DFT results

HSEsol predicts that orthorhombic In2Te3 [Imm2] has a volume of the conventional unit cell of 352.1 Å³ and a number of atoms in the cell of 10.
MACE-MPA-0 (machine-learned potential) gives orthorhombic ScTi3C4 [Cmmm] a unit cell volume (Z = 2) of 172.2 Å³.
DFT-PBE gives tetragonal LuYAl2O6 [P4/mmm] a unit cell volume (Z = 1) of 102.2 Å³.
r2SCAN+rVV10 predicts that cubic LaCu [Pm-3m] has a unit cell volume of 47.74 Å³ and a number of atoms in the cell of 2.
DFT-r2SCAN predicts that trigonal La2MnAlSi2 [P-3m1] has a unit cell volume of 279.5 Å³, a number of formula units Z of 2 and a volume per atom of 23.29 Å³.
HISS gives CuAl [Pm-3m] a conventional cell volume of 26.31 Å³ and a number of atoms in the cell of 2.
PET-OMat-S (machine-learned potential) predicts that tetragonal YPd2P2 [P4/nmm] has a volume of the conventional unit cell (Z = 2) of 171.8 Å³ and a volume per atom of 17.18 Å³.
DFT-PBEsol predicts that trigonal Ru3AlSi2 [P-3m1] has a unit cell volume of 74.84 Å³ and a number of atoms in the cell of 6.
r2SCAN+D3(BJ) gives Rb2VCl3F [Immm] (remark: not the ground state) a unit-cell volume of 345.4 Å³, a number of atoms in the cell of 14 and a volume per atom of 24.67 Å³.
rigid-ion Morse (force field) gives Cu2O [Pn-3m] a volume of the unit cell (6 atoms) of 77.88 Å³ and a volume per atom of 12.98 Å³.
MACE-MPA-0 (machine-learned potential) gives beta-SbO2 [C2/c] a conventional cell volume of 332.1 Å³ and a number of atoms in the cell of 24.
PET-OMAD-S (machine-learned potential) predicts that monoclinic SnO2 [P2_1] has a volume of the conventional unit cell of 259.6 Å³ and a number of atoms in the cell of 12.
vdW-DF2 predicts that hexagonal ScCdGa [P-6m2] has a cell volume V of 64.78 Å³, a number of formula units Z of 1 and a volume per atom of 21.59 Å³.
DFT-r2SCAN gives orthorhombic Be2MoO4 [Pnma] a unit-cell volume (Z = 4) of 274.7 Å³ and a volume per atom of 9.810 Å³.
r2SCAN+U predicts that monoclinic NbWO5 [C2/c] has a unit-cell volume (28 atoms) of 343.0 Å³.
DFT-r2SCAN gives trigonal ZnSnTeO6 [P312] a volume of the conventional unit cell (9 atoms) of 105.3 Å³ and a volume per atom of 11.70 Å³.